At the DFT-r2SCAN level, FeGeO3 in Cmcm (remark: another spin order may be lower) shows a net magnetic moment of 4.00 μB/formula unit.

According to DFT-r2SCAN, Be4OS3 in Pmn21 has a M_tot of 0.00 μB per formula unit.

At the vdW-DF-cx level, As3Te2S in P-3m1 shows a total magnetic moment per formula unit of 0.00 μB.

According to r2SCAN+rVV10, TlBaBiSnTe5 in P3m1 has a total spin moment of 0.00 μB/formula unit.

According to DFT-HSE06, the lithium silver aluminum oxide LiAg7Al8O16 in P-6m2 has a total spin moment of 0.00 μB per formula unit.

At the DFT-r2SCAN level, Fe2PtPd9 intermetallic in P4/mmm (remark: another spin order may be lower) shows a magnetic moment per formula unit of 10.17 μB.

According to PBEsol+SOC, Mn3Fe5 intermetallic in Pmm2 has a total magnetic moment per formula unit of 0.00 μB.

According to r2SCAN+U, the lanthanum nickel iridium oxide La2NiIrO6 in P21/c has a magnetic moment per formula unit of 1.0 μB.

At the rev-vdW-DF2 level, ZnAl2 in P-3m1 shows a total spin moment of 0.00 μB/formula unit.

According to r2SCAN+U, Fr3Mn2O8 in R-3m has a total magnetic moment per formula unit of 1.00 μB.

According to DFT-r2SCAN, TaWCo4 intermetallic in F-43m (remark: another spin order may be lower) has a total spin moment of 7.12 μB per formula unit.

At the PBE+rVV10L level, cubic CaRuO3 in Pm-3m (remark: another spin order may be lower) shows a magnetic moment of 1.94 μB/formula unit.